AlOCl on GaGeTe was studied in HSE06 with r2SCAN's spin-orbit shift, where its calculated Eg(bottom layer) equals 1.58 eV and its calculated Eg(top layer) equals 7.51 eV.
Within HSE06 with r2SCAN's spin-orbit shift, the GaSe/BiI3 vdW heterojunction is found to have a calculated Eg(bottom layer) of 2.164 eV and a calculated Eg(top layer) of 2.983 eV.